Calculated properties

Task: estimate the PET-OMat-S (machine-learned potential) result for orthorhombic SnPbGe2 (Pmn2_1, #31).
Answer: volume of the conventional unit cell 253.7 Å³ and number of atoms in the cell 8

Task: estimate the rev-vdW-DF2 result for VMoCl4 (P2/m).
Answer: volume of the conventional unit cell (6 atoms) 114.4 Å³

Q: What does r2SCAN+SOC give for ReB2-type RuB2 (P63/mmc)?
A: The volume of the conventional unit cell (Z = 2) is 53.19 Å³.

Task: estimate the r2SCAN+D4 result for Ga2SbSe2 (R-3m).
Answer: volume of the conventional unit cell (hexagonal axes) 818.1 Å³ and number of formula units Z 6

Q: What does PBE+D3(BJ) give for trigonal Ti3S4Te2 (P-3m1, #164)?
A: The volume of the conventional unit cell is 181.0 Å³, the number of atoms in the cell is 9 and the volume per atom is 20.11 Å³.

Q: What does r2SCAN+D3(BJ) give for ScPd2ZnGa2 (P-3m1)?
A: The volume of the conventional unit cell (Z = 1) is 93.96 Å³.

Q: What does DFT (PBEsol) give for beta-copper gallium oxide?
A: The volume of the conventional unit cell is 186.6 Å³, the number of atoms in the cell is 16 and the volume per atom is 11.66 Å³.

Q: What does rigid-ion Morse (force field) give for ilmenite-type MgGeO3 (R-3)?
A: The volume of the conventional unit cell (hexagonal axes, 30 atoms) is 297.7 Å³.